When a Te vacancy defect in ordered CdTe₀.₇₅S₀.₂₅ (Pmn2₁) (position 2a, x/a = 0, y/b = 0.16, z/c = 0.62) is calculated with r2SCAN+rVV10 with HSE06 band edges (remark: further charges may be stable), the transition level above valence band (+2/0) is 0.87 eV and the transition level below conduction band (+2/0) is 0.77 eV.

When substitutional Mg on the Ga site in chalcopyrite Ga₀.₅Al₀.₅P is calculated with r2SCAN with HSE06 band edges, the transition level above valence band (0/-1) is 0.08 eV and the transition level below conduction band (0/-1) is 2.20 eV.

We ran HSE06 hybrid DFT on substitutional Co on the Ga site in ordered In₁.₅Ga₀.₅O₃ (Ia3̄) and found that its transition level above valence band (+1/0) is 0.78 eV, its transition level below conduction band (+1/0) is 1.96 eV, its transition level above valence band (0/-1) is 1.77 eV and its transition level below conduction band (0/-1) is 0.98 eV.

We ran DD-RSH-CAM on interstitial H in Al4SnSe7 (Pc) and found that its transition level above valence band (+1/-1) is 2.06 eV and its transition level below conduction band (+1/-1) is 1.58 eV.

When K on Ba's site in BaYCuTe3 (Cmcm) is calculated with HSE06 hybrid DFT, the transition level above valence band (0/-1) is 0.02 eV and the transition level below conduction band (0/-1) is 1.14 eV.

When substitutional Gd on the Zr site in ordered Hf₀.₅Zr₀.₅O₂ (P1̄) is calculated with HSE06 hybrid DFT (remark: 4f levels left out), the transition level above valence band (+1/-1) is 0.85 eV and the transition level below conduction band (+1/-1) is 4.58 eV.

When substitutional Co on the In site in Al₂InP₃ (Cc) is calculated with r2SCAN with HSE06 band edges, the transition level above valence band (+1/0) is 0.31 eV, the transition level below conduction band (+1/0) is 2.01 eV, the transition level above valence band (0/-1) is 0.75 eV and the transition level below conduction band (0/-1) is 1.57 eV.

We ran HSE06 hybrid DFT on substitutional La on the Sr site in W₂Sr₃O₉ (C2/c) (at (0, 0.24, 0.25) on a 4e lattice site) (remark: further charges may be stable) and found that its transition level above valence band (+1/0) is 3.96 eV and its transition level below conduction band (+1/0) is 0.33 eV.